When AgIn₂PSe₂ (I4̄m2, tetragonal) is calculated with r2SCAN+rVV10, the unit cell volume is 322.6 Å³, the number of atoms in the cell is 12 and the volume per atom is 26.88 Å³.